DFT results

Crystal	Space group	Method	Result
Bi4Se3	R-3m	PET-OMAD-S (machine-learned potential)	unit cell volume (hexagonal axes, 21 atoms) 620.6 Å³
sodium titanium oxide (Na$_2$Ti$_6$O$_{13}$)	C2/m, No. 12	SCAN	unit cell volume 508.2 Å³; number of atoms in the cell 42